Calculated properties

When Ge2Se3 [R-3m, rhombohedral] is calculated with r²SCAN+rVV10, the plasma frequency is 3.78 eV, the rms Fermi velocity is 5.26 ×10⁵ m/s, the resistivity times mean free path is 20.0 ×10⁻¹⁶ Ω m², the lowest plasma frequency is 2.79 eV, the highest plasma frequency is 4.19 eV and the resistivity times mean free path along best axis is 17.4 ×10⁻¹⁶ Ω m².
We ran r²SCAN+rVV10 on Ta5S8 [C2/m, monoclinic] and found that its plasma frequency is 2.00 eV, its rms Fermi velocity is 3.78 ×10⁵ m/s, its resistivity times mean free path is 49.0 ×10⁻¹⁶ Ω m², its lowest plasma frequency is 1.10 eV, its highest plasma frequency is 2.36 eV and its resistivity times mean free path along best axis is 32.0 ×10⁻¹⁶ Ω m².
When PtHfBa [P4/nmm, tetragonal] is calculated with r²SCAN, the plasma frequency is 3.48 eV, the rms Fermi velocity is 3.68 ×10⁵ m/s, the resistivity times mean free path is 15.7 ×10⁻¹⁶ Ω m², the lowest plasma frequency is 3.12 eV, the highest plasma frequency is 3.64 eV and the resistivity times mean free path along best axis is 14.4 ×10⁻¹⁶ Ω m².
We ran r²SCAN on In5Y6Li [Cmmm, orthorhombic] and found that its plasma frequency is 2.16 eV, its rms Fermi velocity is 3.06 ×10⁵ m/s, its resistivity times mean free path is 35.3 ×10⁻¹⁶ Ω m², its lowest plasma frequency is 1.96 eV, its highest plasma frequency is 2.40 eV and its resistivity times mean free path along best axis is 29.8 ×10⁻¹⁶ Ω m².
We ran r²SCAN+U+rVV10 on PdCu2AgCl6 [P-1, triclinic] and found that its plasma frequency is 1.33 eV, its rms Fermi velocity is 2.29 ×10⁵ m/s, its resistivity times mean free path is 70.4 ×10⁻¹⁶ Ω m², its lowest plasma frequency is 1.18 eV, its highest plasma frequency is 1.44 eV and its resistivity times mean free path along best axis is 59.1 ×10⁻¹⁶ Ω m².
When In3AuIr [P2, monoclinic] is calculated with r²SCAN, the plasma frequency is 3.64 eV, the rms Fermi velocity is 5.96 ×10⁵ m/s, the resistivity times mean free path is 23.6 ×10⁻¹⁶ Ω m², the lowest plasma frequency is 2.79 eV, the highest plasma frequency is 4.26 eV and the resistivity times mean free path along best axis is 18.3 ×10⁻¹⁶ Ω m².
When Y3Mg3Ir2Ga [P-62m] is calculated with r²SCAN, the plasma frequency is 3.39 eV, the rms Fermi velocity is 4.47 ×10⁵ m/s, the resistivity times mean free path is 20.2 ×10⁻¹⁶ Ω m², the lowest plasma frequency is 2.67 eV, the highest plasma frequency is 4.50 eV and the resistivity times mean free path along best axis is 11.4 ×10⁻¹⁶ Ω m².
When Al2AgSc2 [C2/m, monoclinic] is calculated with r²SCAN, the plasma frequency is 2.81 eV, the rms Fermi velocity is 3.13 ×10⁵ m/s, the resistivity times mean free path is 21.2 ×10⁻¹⁶ Ω m², the lowest plasma frequency is 2.47 eV, the highest plasma frequency is 3.27 eV and the resistivity times mean free path along best axis is 17.0 ×10⁻¹⁶ Ω m².
When Ga2ZnPdSr [I-4m2, tetragonal] is calculated with r²SCAN, the plasma frequency is 5.43 eV, the rms Fermi velocity is 6.40 ×10⁵ m/s, the resistivity times mean free path is 12.2 ×10⁻¹⁶ Ω m², the lowest plasma frequency is 5.40 eV, the highest plasma frequency is 5.50 eV and the resistivity times mean free path along best axis is 11.6 ×10⁻¹⁶ Ω m².
We ran r²SCAN on MgNiSn [F-43m] and found that its plasma frequency is 7.07 eV, its rms Fermi velocity is 8.45 ×10⁵ m/s and its resistivity times mean free path is 8.45 ×10⁻¹⁶ Ω m².
When Y4LaSb5 [Immm, orthorhombic] is calculated with r²SCAN+rVV10, the plasma frequency is 1.94 eV, the rms Fermi velocity is 6.39 ×10⁵ m/s, the resistivity times mean free path is 85.1 ×10⁻¹⁶ Ω m², the lowest plasma frequency is 1.93 eV, the highest plasma frequency is 1.94 eV and the resistivity times mean free path along best axis is 84.5 ×10⁻¹⁶ Ω m².
When Al4RuLaSi2 [P4/mmm, tetragonal] is calculated with r²SCAN, the plasma frequency is 3.57 eV, the rms Fermi velocity is 5.03 ×10⁵ m/s, the resistivity times mean free path is 21.2 ×10⁻¹⁶ Ω m², the lowest plasma frequency is 2.75 eV, the highest plasma frequency is 3.92 eV and the resistivity times mean free path along best axis is 18.3 ×10⁻¹⁶ Ω m².